Calculated properties

With DFT (PBEsol), we obtain for ZrTi2Hg (P42/mmc) a unit cell volume (8 atoms) of 146.5 Å³. Calculations on SrCaS4 (P2/c, #13) with HSE06 hybrid DFT yield a cell volume V of 298.5 Å³, a number of formula units Z of 2 and a volume per atom of 24.87 Å³. With DFT (PBEsol), we obtain for LaY4Co4 (P-3m1, #164) a cell volume V of 208.7 Å³ and a number of atoms in the cell of 9. Calculations on CuAuZnGeS4 (I-4) with DFT (PBEsol) yield a conventional cell volume (Z = 2) of 310.4 Å³. With r²SCAN+rVV10, we obtain for Ho2O2(CN2) (P-3m1, #164) a conventional cell volume (Z = 1) of 94.64 Å³. Calculations on NaLiSi4N6 (Cm, #8) with r²SCAN+D3(BJ) yield a cell volume V of 241.2 Å³ and a number of formula units Z of 2. Calculations on Ru5Al6 (Immm, #71) with BEEF-vdW yield a conventional cell volume of 321.4 Å³ and a number of formula units Z of 2. With r2SCAN meta-GGA, we obtain for PdAuAl2 (P-3m1, #164) a unit cell volume of 69.58 Å³, a number of formula units Z of 1 and a volume per atom of 17.40 Å³. With PET-OMat-S (machine-learned potential), we obtain for TlFeO3 (R-3c, #167) a unit-cell volume (hexagonal axes) of 362.7 Å³ and a number of atoms in the cell of 30. Calculations on Ta2OsRu (C2) with PET-MAD-S 1.6 (machine-learned potential) yield a unit-cell volume (8 atoms) of 127.6 Å³. With r2SCAN meta-GGA, we obtain for La8Co4Au (C2/m, #12) a unit cell volume (26 atoms) of 760.5 Å³ and a volume per atom of 29.25 Å³. With LAK, we obtain for diamond-cubic Ge (Fd-3m) a cell volume V of 191.9 Å³ and a number of atoms in the cell of 8. With PET-OMat-S (machine-learned potential), we obtain for Co2PtPd (Cmmm, #65) a volume of the conventional unit cell of 106.9 Å³ and a number of atoms in the cell of 8. With SG4, we obtain for ZnGe3C2 (P3m1, #156) a cell volume of 90.50 Å³, a number of atoms in the cell of 6 and a volume per atom of 15.08 Å³. With r2SCAN meta-GGA, we obtain for Ca3Ag5Ga6 (Immm, #71) a unit cell volume (28 atoms) of 561.7 Å³. Calculations on Sc4Se3O4 (Amm2, #38) with r²SCAN+D3(BJ)-ATM yield a cell volume V (22 atoms) of 333.3 Å³.